Simulation summary

Cu2SiSe3 (space group Cmc21, No. 36), (110) surface, outermost layer CuSiSe2, subsurface Cu2Se2 by DFT-r2SCAN → surface formation energy 0.33 J/m^2
Ag2BeSiS4 (space group I-4), electrons by HSE06 + SOC → (PF/τ)_max (300 K) 3.2 ×10¹⁰ W/(m K² s), (PF/τ)_max (600 K) 16 ×10¹⁰ W/(m K² s), (PF/τ)_max (900 K) 38 ×10¹⁰ W/(m K² s)
Al6PdIr5 (space group Cmmm, No. 65) by DFT-r2SCAN → lightness (L*) 72, redness (a*) 4, yellowness (b*) 6, C*_ab 7
Cu9SbAs2S12 (space group I-42m) by DFT-r2SCAN → density of states at the Fermi level 0.062 per eV per atom
Ir2MgBa3O9 (space group P63/mmc, No. 194) by DFT-r2SCAN → mean atomic volume 13.6 Å³/atom
Pu3PaNa3Se8 (space group R-3m, No. 166) by r2SCAN+rVV10 → VBM offset between the two spin channels 1.86 eV, energy of the other spin channel's band edge above the conduction band minimum 1.01 eV
Ga2STe2 (space group Imm2), -1.5% biaxial strain in the (100) plane by DFT (LDA) → reciprocal of the direction-averaged inverse hole effective mass 0.273 m_e
SnGa5La3O14 (space group P321, No. 150) by DFT-r2SCAN → maximum electronic contribution to the Pockels coefficient 0.64 pm/V